Calculated properties

Compound; Symmetry; Functional; Result
orthorhombic InZnLaSe3; Pnma, no. 62; r2SCAN+rVV10 shifted to the HSE06 gap; "long-wavelength limit of the optical refractive index n∞ 2.95; electronic dielectric constant 8.71; refractive index at 589 nm 3.32; long-wavelength birefringence 0.085; double refraction for 589 nm light 0.073; threshold energy for direct absorption of 1 per micrometer 1.76 eV"
monoclinic Bi10Ca2O17; Cm, no. 8; r2SCAN+rVV10 shifted to the HSE06 gap; "long-wavelength limit of the optical refractive index n∞ 2.28; electronic dielectric constant 5.21; refractive index at 589 nm 2.40; long-wavelength birefringence 0.101; double refraction for 589 nm light 0.138; Abbe coefficient 13"
cubic Rh5MnS8; F-43m, no. 216; r2SCAN shifted to the HSE06 gap; "long-wavelength limit of the optical refractive index n∞ 4.50; electronic dielectric constant 20.3; refractive index at 589 nm 3.08; threshold energy for direct absorption of 1 per micrometer 1.11 eV; calculated absorption onset relative to the band gap 0.15 eV; threshold energy for direct absorption of 10 per micrometer 1.21 eV"
orthorhombic TaK7As4; Pmn21, no. 31; r2SCAN+rVV10 shifted to the HSE06 gap; "long-wavelength limit of the optical refractive index n∞ 2.46; electronic dielectric constant 6.06; refractive index at 589 nm 3.44; long-wavelength birefringence 0.045; double refraction for 589 nm light 0.094; threshold energy for direct absorption of 1 per micrometer 1.98 eV"
monoclinic ThSrNa2S4; P2/m, no. 10; r2SCAN+rVV10 shifted to the HSE06 gap; "long-wavelength limit of the optical refractive index n∞ 2.17; electronic dielectric constant 4.72; refractive index at 589 nm 2.27; long-wavelength birefringence 0.111; double refraction for 589 nm light 0.130; Abbe coefficient 16"
orthorhombic thallous borohydride; Imm2, no. 44; r2SCAN shifted to the HSE06 gap+SOC; "long-wavelength limit of the optical refractive index n∞ 1.94; electronic dielectric constant 3.77; refractive index at 589 nm 2.01; long-wavelength birefringence 0.042; double refraction for 589 nm light 0.049; Abbe coefficient 20"
K3Ag2HP4O14; P-1; r2SCAN shifted to the HSE06 gap; "long-wavelength limit of the optical refractive index n∞ 1.79; electronic dielectric constant 3.22; refractive index at 589 nm 2.12; long-wavelength birefringence 0.541; double refraction for 589 nm light 1.234; threshold energy for direct absorption of 1 per micrometer 2.48 eV"
monoclinic Zr2HgI4; C2/m, no. 12; r2SCAN+rVV10 shifted to the HSE06 gap; "long-wavelength limit of the optical refractive index n∞ 3.17; electronic dielectric constant 10.1; refractive index at 589 nm 3.17; long-wavelength birefringence 1.432; double refraction for 589 nm light 0.815; threshold energy for direct absorption of 1 per micrometer 0.85 eV"
Cs4AmO4; C2/m; r2SCAN shifted to the HSE06 gap; "long-wavelength limit of the optical refractive index n∞ 1.98; electronic dielectric constant 3.92; refractive index at 589 nm 2.05; long-wavelength birefringence 0.093; double refraction for 589 nm light 0.174; threshold energy for direct absorption of 1 per micrometer 1.86 eV"
tetragonal InRa2O3Br; P4/nmm, no. 129; r2SCAN shifted to the HSE06 gap; "long-wavelength limit of the optical refractive index n∞ 1.97; electronic dielectric constant 3.89; refractive index at 589 nm 2.03; long-wavelength birefringence 0.012; double refraction for 589 nm light 0.014; Abbe coefficient 23"
marcasite-type OsP2; Pnnm; r2SCAN shifted to the HSE06 gap; "long-wavelength limit of the optical refractive index n∞ 3.80; electronic dielectric constant 14.4; refractive index at 589 nm 4.28; long-wavelength birefringence 0.372; double refraction for 589 nm light 0.459; threshold energy for direct absorption of 1 per micrometer 1.81 eV"
trigonal Nb2PuCs3O8; P-3m1, no. 164; r2SCAN shifted to the HSE06 gap; "long-wavelength limit of the optical refractive index n∞ 1.78; electronic dielectric constant 3.17; refractive index at 589 nm 1.81; long-wavelength birefringence 0.018; double refraction for 589 nm light 0.017; Abbe coefficient 39"
C5H5Br2N3; Pbcn; r2SCAN+rVV10 shifted to the HSE06 gap; "long-wavelength limit of the optical refractive index n∞ 1.91; electronic dielectric constant 3.67; refractive index at 589 nm 1.99; long-wavelength birefringence 0.047; double refraction for 589 nm light 0.030; Abbe coefficient 16"
tetragonal Au2SrO2; I41/amd, no. 141; r2SCAN shifted to the HSE06 gap; "long-wavelength limit of the optical refractive index n∞ 2.49; electronic dielectric constant 6.21; refractive index at 589 nm 2.74; long-wavelength birefringence 0.040; double refraction for 589 nm light 0.134; threshold energy for direct absorption of 1 per micrometer 2.26 eV"
Rb2AuNbS4; Fddd; r2SCAN+rVV10 shifted to the HSE06 gap; "long-wavelength limit of the optical refractive index n∞ 2.29; electronic dielectric constant 5.25; refractive index at 589 nm 2.50; long-wavelength birefringence 0.169; double refraction for 589 nm light 0.175; threshold energy for direct absorption of 1 per micrometer 2.57 eV"
C8H6N3NaO2; C2/c; r2SCAN+rVV10 shifted to the HSE06 gap; "long-wavelength limit of the optical refractive index n∞ 1.78; electronic dielectric constant 3.15; refractive index at 589 nm 1.83; long-wavelength birefringence 0.149; double refraction for 589 nm light 0.166; Abbe coefficient 20"